Calculated properties

formula; symmetry; method; remark; result
Ru2Al3; P-3m1; r²SCAN; -; total magnetic moment 0.00 μB/formula unit
Co3LiC; Pm-3m; LDA; -; magnetic moment 1.97 μB per formula unit
Mo5WY6O18; P2_1; r²SCAN+U; -; total magnetic moment 0.00 μB per formula unit
Fe4RuZr5; P4/mmm; HSE06; other calculations of this phase find no net moment; total magnetic moment 3.44 μB per formula unit
TaTiHf2O8; P2; PBEsol; another spin order may be lower; net magnetic moment 0.76 μB per formula unit
SnCdEu; P6_3mc; PBEsol; -; net moment per formula unit 7.00 μB
defect chalcopyrite zinc gallium telluride; -; HSE06+D3; -; net moment per formula unit 0.00 μB
Lu2NiO4; Fd-3m; r²SCAN+U; -; net magnetic moment 0.00 μB/formula unit
AgSrNa; Cmcm; r²SCAN; -; net magnetic moment 0.00 μB/formula unit
Np2OF8; Immm; r²SCAN+rVV10; -; total spin moment 0.00 μB per formula unit
Ga2Rh4CrSc; P4/mmm; r²SCAN; -; net moment per formula unit 0.00 μB
ReSn11Sr4O16; P1; r²SCAN; -; magnetic moment 0.00 μB per formula unit
Ru2Zr2C3; C2/m; PBE0; -; total magnetic moment per formula unit 0.00 μB
BC9N2; Cm; r²SCAN+rVV10; -; net magnetic moment 0.00 μB/formula unit
FePtPd3Ni3; Pmm2; vdW-DF-cx; another spin order may be lower; net moment 6.18 μB/formula unit
B19 PdTi; Pmma; r²SCAN; the magnetic order is undecided; net magnetic moment 0.00 μB/formula unit
Cu3B7O13Br; F-43c; r²SCAN+U; -; total spin moment per formula unit 0.00 μB
PbPd6Se2; I4mm; r²SCAN; -; net moment per formula unit 0.00 μB
Mg2NiP2; I-4m2; r²SCAN+rVV10; -; magnetic moment per formula unit 0.00 μB
CuCsCl2; P-6m2; PBE; -; net magnetic moment 0.00 μB/formula unit
HfLiPS; P4/nmm; r²SCAN+rVV10; -; magnetic moment per formula unit 0.00 μB
Sn2CdBeP4; I-42m; HSE06; -; net moment m per formula unit 0.00 μ_B
CoZr2S4; Cm; r²SCAN; -; total magnetic moment 1.00 μB per formula unit
Mg8Na12GeTe12; Im-3; r²SCAN; -; total magnetic moment per formula unit 0.00 μB